Calculated properties

| Formula | Symmetry | Method | Result |
|---|---|---|---|
| CrLaN2H | P4/mmm, No. 123 | r2SCAN meta-GGA | net moment 0.00 μB per atom |
| RhRuLa6 | R-3, No. 148 | r2SCAN meta-GGA | plasma frequency 2.34 eV; rms Fermi velocity 2.83 ×10⁵ m/s; resistivity times mean free path 27.4 ×10⁻¹⁶ Ω m²; lowest plasma frequency 2.26 eV; highest plasma frequency 2.48 eV; resistivity times mean free path along best axis 24.3 ×10⁻¹⁶ Ω m² |